DFT results

HSE06+D3(BJ) gives La2Te2S in R-3m a unit cell volume (hexagonal axes, Z = 3) of 495.2 Å³ and a volume per atom of 33.01 Å³.
GGA-PBEsol gives trigonal lanthanum aluminum oxide La₅AlO₉ in P3m1 a unit cell volume (15 atoms) of 223.1 Å³.
r2SCAN+rVV10 gives ThNI in P4/nmm a unit cell volume (6 atoms) of 156.4 Å³.
r2SCAN+rVV10 predicts that monoclinic zinc aluminum sulfide Zn₂Al₂S₅ in P2₁ has a unit cell volume (Z = 2) of 367.2 Å³.
HSE06 hybrid DFT gives Sr4N2HBr in R-3m a unit cell volume (hexagonal axes, 24 atoms) of 531.1 Å³ and a volume per atom of 22.13 Å³.
HSE06 hybrid DFT gives rhombohedral Lu₂S₃ (lutetium(III) sulfide) in R3̄c a unit cell volume (hexagonal axes) of 718.5 Å³, a number of formula units Z of 6 and a volume per atom of 23.95 Å³.
SevenNet-l3i5 (machine-learned potential) gives cubic lanthanum silver oxide LaAg₇O₁₂ in Im3̄ a unit cell volume (40 atoms) of 516.9 Å³.
rev-vdW-DF2 predicts that HfZrVS6 in R3 has a unit cell volume (hexagonal axes, Z = 3) of 550.2 Å³.
r2SCAN meta-GGA gives GaAl2BC in P63/mmc a unit cell volume of 123.3 Å³ and a number of atoms in the cell of 10.
r2SCAN meta-GGA predicts that SrPb2 in Imma has a unit cell volume of 412.8 Å³ and a number of atoms in the cell of 12.
GGA-PBEsol predicts that rhombohedral potassium niobium vanadium selenide K₆NbVSe₈ in R3 has a unit cell volume (hexagonal axes) of 1482 Å³ and a number of atoms in the cell of 48.
r2SCAN meta-GGA gives AuCu3Sn4 in P-3m1 a unit cell volume of 157.2 Å³ and a number of formula units Z of 1.
r2SCAN+U predicts that monoclinic Cs₄Fe₃I₅O₂₄ in P2 has a unit cell volume (36 atoms) of 537.1 Å³ and a volume per atom of 14.92 Å³.
r2SCAN meta-GGA predicts that triclinic BiGa₇Si₈O₂₈ in P1 has a unit cell volume of 496.3 Å³, a number of atoms in the cell of 44 and a volume per atom of 11.28 Å³.
r2SCAN+rVV10 predicts that Ba4N2IBr in R-3m has a unit cell volume (hexagonal axes, 24 atoms) of 720.7 Å³.
r2SCAN+rVV10 gives triclinic AgSbTe₃ in P1̄ a unit cell volume (10 atoms) of 294.5 Å³.
GGA-PBEsol gives YCo4Sn6 in I-42m a unit cell volume of 405.4 Å³ and a number of formula units Z of 2.
r2SCAN meta-GGA gives GeSi2P4 in I-42m a unit cell volume of 273.6 Å³ and a number of formula units Z of 2.
r2SCAN+rVV10 predicts that tetragonal barium palladium phosphide BaPd₂P in I4₁/amd has a unit cell volume of 408.0 Å³, a number of formula units Z of 4 and a volume per atom of 25.50 Å³.
vdW-DF-C09 gives Pb2GeSn in R-3m a unit cell volume (hexagonal axes) of 855.8 Å³ and a number of formula units Z of 6.
DFT-LDA gives Sc3GaN4 in R-3m a unit cell volume (hexagonal axes) of 252.1 Å³ and a number of formula units Z of 3.
r2SCAN meta-GGA gives SnSi7 in I-42m a unit cell volume of 346.2 Å³, a number of atoms in the cell of 16 and a volume per atom of 21.64 Å³.
HSE06 hybrid DFT predicts that tetragonal Ag-Pd-Sn compound AgPd₂Sn in P4mm has a unit cell volume of 69.82 Å³, a number of formula units Z of 1 and a volume per atom of 17.46 Å³.
DFT-LDA predicts that CuPt-ordered InGaSb₂ has a unit cell volume (hexagonal axes) of 364.4 Å³ and a number of formula units Z of 3.